First-principles data

Rh4Ge3Te5 (R3, #146)
functional: DFT-r2SCAN
magnetic moment: 0.00 μB/formula unit

KLaSn2Te2O12 (P312, #149)
functional: DFT-r2SCAN
magnetic moment: 0.00 μB/formula unit

Zr6N7 (R-3, #148)
functional: DFT-r2SCAN
magnetic moment: 0.00 μB/formula unit

Hf2O3(CO3) (P321, #150)
functional: DFT-r2SCAN
magnetic moment: 0.00 μB/formula unit

InAlSb2 (P3m1, #156)
functional: r2SCAN+rVV10
magnetic moment: 0.00 μB/formula unit

vanadium(III) oxyfluoride (Pca21, #29)
functional: DFT-r2SCAN
magnetic moment: 2.00 μB/formula unit

V2HfWS8 (Pmm2, #25)
functional: HISS
remark: another spin order may be lower
magnetic moment: 2.00 μB/formula unit

La3SnSi (Cmmm)
functional: DFT-r2SCAN
magnetic moment: 0.00 μB/formula unit

Sc5CoNi4 (P4/mmm, #123)
functional: DFT-PBEsol
magnetic moment: 0.34 μB/formula unit

InIBr (C2)
functional: r2SCAN+rVV10
magnetic moment: 0.00 μB/formula unit

CrNi5 (Amm2, #38)
functional: BEEF-vdW
remark: doubtful; another spin order may be lower
magnetic moment: 1.38 μB/formula unit

RbNaPbO3 (C2/c, #15)
functional: HSEsol
magnetic moment: 0.00 μB/formula unit

scheelite-type sodium rhenate(VII)
functional: DFT-r2SCAN
magnetic moment: 0.00 μB/formula unit

Lu12Ni2Pb3 (I4/mmm)
functional: DFT-r2SCAN
magnetic moment: 0.00 μB/formula unit

ZrSiSb (Pnma)
functional: DFT-r2SCAN
magnetic moment: 0.00 μB/formula unit

triiron aluminide (Fm-3m, #225)
functional: DFT-r2SCAN
magnetic moment: 7.06 μB/formula unit

Zr2CoCuGe2 (P3m1)
functional: r2SCAN+rVV10
magnetic moment: 0.00 μB/formula unit

Cs3Sc3Hf2S10 (Cm, #8)
functional: r2SCAN+rVV10
magnetic moment: 0.00 μB/formula unit

GdRh3C (Pm-3m, #221)
functional: DFT-HSE06
remark: other calculations of this phase find no net moment
magnetic moment: 7.01 μB/formula unit

Cs3MnCl5 (I4/mcm, #140)
functional: PBEsol+SOC
remark: other calculations of this phase find no net moment
magnetic moment: 5.00 μB/formula unit

TiNiSi-type MnCoSi
functional: DFT (LDA)
magnetic moment: 3.06 μB/formula unit

Sr2FeTaO6 (Fm-3m)
functional: PBEsol+U
remark: not the ground state
magnetic moment: 5.0 μB/formula unit

RbVOI4 (C2/m, #12)
functional: SCAN+rVV10
remark: another spin order may be lower
magnetic moment: 1.11 μB/formula unit

MoTc4 (P-3m1, #164)
functional: r2SCAN+rVV10
magnetic moment: 0.00 μB/formula unit